* Ge2Si3 [R-3m]: PET-OMAD-S (machine-learned potential) cell volume V (hexagonal axes, 30 atoms) 629.2 Å³, volume per atom 20.97 Å³
* BaV3O8 [P-1]: r2SCAN+U conventional cell volume 160.1 Å³, number of formula units Z 1
* GeNbO4 [P2_1/c]: DFT-r2SCAN unit-cell volume 312.0 Å³, number of atoms in the cell 24
* Ba3SrPt2I2 [Pm]: PET-MAD-S 1.6 (machine-learned potential) cell volume V 285.7 Å³, number of atoms in the cell 8
* Bi4NO4I [C2/m]: MACE-MPA-0 (machine-learned potential) unit cell volume (20 atoms) 401.5 Å³, volume per atom 20.07 Å³
* BaCrSTe [Pmm2]: WC unit cell volume 222.6 Å³, number of atoms in the cell 8, volume per atom 27.82 Å³
* Li3MnBr2Cl3 [Pm]: r2SCAN+U cell volume 419.8 Å³, number of formula units Z 2
* ScCu2InO4 [C2/m]: DFT-PBEsol unit cell volume (16 atoms) 211.1 Å³
* W3Co3Pt2 [Pmm2]: MACE-MPA-0 (machine-learned potential) unit cell volume 113.9 Å³, number of formula units Z 1
* K2InBiI6 [Fm-3m]: DFT-PBEsol cell volume (Z = 4) 1875 Å³
* Ni2PdSn [P4/mmm]: DFT-r2SCAN cell volume 55.21 Å³, number of formula units Z 1
* NaSr2O [Cmme]: DFT-r2SCAN unit cell volume (Z = 4) 610.1 Å³, volume per atom 38.13 Å³
* ZrNb4 [C2/m]: DFT-PBEsol cell volume V (10 atoms) 182.8 Å³
* Ni5MgAs [P4/mmm]: SevenNet-0 (machine-learned potential) unit cell volume 88.20 Å³, number of formula units Z 1
* HgSe [Cmcm]: r2SCAN+D4 unit cell volume 237.4 Å³, number of atoms in the cell 8
* MgNb2Ru3 [P4/mmm]: HISS unit cell volume (6 atoms) 92.42 Å³, volume per atom 15.40 Å³
* GdLaO3 [P3m1]: SevenNet-0 (machine-learned potential) volume of the conventional unit cell 77.75 Å³, number of formula units Z 1
* ZrMoN2 [P-6m2]: DFT (LDA) conventional cell volume 42.07 Å³, number of formula units Z 1
* Tl3NdTm2Se6 [C2/m]: r2SCAN+rVV10 volume of the conventional unit cell 685.7 Å³, number of formula units Z 2
* IrCu5 [R-3m]: DFT-PBE cell volume (hexagonal axes) 239.0 Å³, number of formula units Z 3
* ZnLaSn [I4/mmm]: DFT-PBEsol (remark: doubtful: it relaxed to a cell whose proportions differ from the given one's by over 8%) conventional cell volume (12 atoms) 304.1 Å³
* Y2H2SeS3 [Pm]: rVV10 volume of the conventional unit cell 177.6 Å³, number of formula units Z 1
* La2TiInO6 [R-3]: DFT-HSE06 cell volume (hexagonal axes, 30 atoms) 395.4 Å³
* Gd8Y4Al17Si3O45N3 [P1]: DFT-r2SCAN volume of the conventional unit cell 877.6 Å³, number of formula units Z 1